Computed values

C38H34N6O2 (P-1) | r²SCAN+rVV10 | mean Bader charge (C) 0.18 e | mean Bader charge (H) 0.11 e | mean Bader charge (O) -1.19 e | mean Bader charge (N) -1.35 e
SrAlGa4 (P6/mmm) | HSE06 | lowest optical phonon at the zone centre (negative if imaginary) 61.07 cm⁻¹
Ba3Ca2Si2N6 (C2/c), Si vacancy | HSE06 | transition level above valence band (+4/+2) 0.07 eV | transition level below conduction band (+4/+2) 2.57 eV | transition level above valence band (+2/+1) 1.57 eV | transition level below conduction band (+2/+1) 1.06 eV | transition level above valence band (-1/-2) 2.08 eV | transition level below conduction band (-1/-2) 0.55 eV
Mn2V4O9 (C2/c) | HSE06 | computed gap of one spin 5.16 eV
MgCdZn2Se4 (I-42m), Cd vacancy | r²SCAN+rVV10 with HSE06 band edges (remark: further charges may be stable) | zero phonon line (electron capture at charge -1) 1.16 eV | relaxation energy (electron capture at charge -1) 0.51 eV | mean phonon energy (electron capture at charge -1) 21 meV | lower bound on the Huang Rhys factor (electron capture at charge -1) 24.4 | classical barrier to nonradiative capture (electron capture at charge -1) 0.21 eV | emission peak if radiative (electron capture at charge -1) 0.65 eV
copper germanium telluride (Imm2), holes | r²SCAN with spin–orbit coupling (remark: The undoped crystal's own electrons and holes change the coefficient by 10 μV/K or more up to 10²¹ per cm³ at 300 K, up to 10²¹ at 600 K and up to 10²¹ at 900 K, and the second set's often at heavier doping and lower temperature too. Those values, of which some even have their sign reversed, hang on the overlap, and on giving electrons and holes the same relaxation time. r2SCAN can close a real gap) | highest power factor over relaxation time (300 K) 2.1 ×10¹⁰ W/(m K² s) | highest power factor over relaxation time (600 K) 7.4 ×10¹⁰ W/(m K² s) | highest power factor over relaxation time (900 K) 13 ×10¹⁰ W/(m K² s)
Y2Ta2GeSi (P4mm) | r2SCAN | plasma frequency 3.44 eV | rms Fermi velocity 5.52 ×10⁵ m/s | resistivity times mean free path 24.3 ×10⁻¹⁶ Ω m² | lowest plasma frequency 1.99 eV | highest plasma frequency 3.97 eV | resistivity times mean free path along best axis 18.6 ×10⁻¹⁶ Ω m²
K3Bi2ScS6 (C2/m) | r²SCAN+rVV10 | energy above hull 5 meV/atom | cohesive energy 3.86 eV/atom | density 4.20 g/cm³ | formation energy with spin-orbit coupling -1.255 eV/atom
BeScON (P3m1) | r2SCAN | shear modulus 109 GPa | Young's modulus 275 GPa
HgZn3O4 (P-4m2) | revTPSS | volume 13.2 Å³ per atom
BaSr2RhO6 (P21/c) | r2SCAN | elastic constant (C11) 151 GPa | elastic constant (C12) 87.5 GPa | elastic constant (C13) 71.2 GPa | elastic constant (C22) 171 GPa | elastic constant (C23) 48.4 GPa | elastic constant (C33) 136 GPa
SrFe2(P2O7)2 (P-1), at 300 K | r²SCAN+U | cubic forces at classical thermal displacements percent of harmonic 13 | four phonon percent of heat carrying phonons scattering 14 | tunnelling percent of conductivity 15
Ga2AsSb(110)–Ru interface | r²SCAN with HSE06 band edges (remark: this method failed a lab check: a barrier's change between two contacts on one III–V crystal; this method failed a lab check: a barrier's change between two nitrides or other such compounds on Si or Ge) | hole barrier 0.49 eV
SrTiGeO5 (P21/c), electrons | r²SCAN with spin–orbit coupling | highest power factor over relaxation time (300 K) 8.0 ×10¹⁰ W/(m K² s) | highest power factor over relaxation time (600 K) 18 ×10¹⁰ W/(m K² s) | highest power factor over relaxation time (900 K) 28 ×10¹⁰ W/(m K² s)
Mn5B2Ge (Fmmm), substitutional S impurity at the B site, 1 of 8 replaced | r²SCAN+rVV10 | substitution energy 0.76 eV
LaRhPN (P4/nmm) | r2SCAN | bulk modulus 167 GPa